vertical MgI$_2$/ZrSeS heterostructure of monolayers | HSE06 with r2SCAN's spin-orbit shift | calculated E$_g$(ZrSeS) 1.38 eV | calculated E$_g$(MgI$_2$) 4.25 eV
PbPo in Fm-3m, (100) surface, atoms: as cut | r2SCAN+rVV10 | depth of the valence band maximum below the vacuum level in semilocal DFT 4.45 eV | CBM depth below vacuum (semi-local functional) 4.01 eV
Cs2TiI5Br in #107 | HSE06 | calculated band gap 1.75 eV
monoclinic cobalt monogermanide | r²SCAN | CIELAB lightness L* 73 | color coordinate a* 3 | CIELAB b* 2 | CIELAB chroma C* 3